First-principles data

compound  symmetry  theory  remark  result
CdNiO2  P3m1  MACE-MPA-0 (machine-learned potential)  doubtful: it relaxed to a cell whose proportions differ from the given one's by over 8%  cell volume V 57.97 Å³; number of atoms in the cell 4
Y2ZrP3  I4/mmm  r2SCAN meta-GGA  -  cell volume V (Z = 2) 254.4 Å³
Ni6SbAs  Cmmm  DFT (PBEsol)  -  cell volume V 188.5 Å³; number of formula units Z 2
NbGa  Cmcm  DFT-LDA  -  cell volume V 127.3 Å³; number of atoms in the cell 8; volume per atom 15.91 Å³
Zr4Cu4SiGe3As4  I-42m  SOGGA  -  cell volume V (32 atoms) 508.8 Å³
BaSrGa6AlIn  Imm2  DFT (PBEsol)  -  cell volume V 902.5 Å³; number of atoms in the cell 40
Nb2WCo4Cu  Pmmm  DFT (PBEsol)  -  cell volume V 100.6 Å³; number of atoms in the cell 8
Sr3Cu4Al2  C2/m  DFT (PBEsol)  -  cell volume V 396.5 Å³; number of atoms in the cell 18
gallium phosphide  I4mm  DFT-LDA  -  cell volume V (4 atoms) 70.18 Å³
Zr2MoSi2  C2/m  DFT (PBEsol)  -  cell volume V (20 atoms) 342.8 Å³
IrCu3  Pmmm  r2SCAN meta-GGA  -  cell volume V (4 atoms) 49.40 Å³
α-lanthanum metaborate  -  r2SCAN+rVV10  -  cell volume V (40 atoms) 417.6 Å³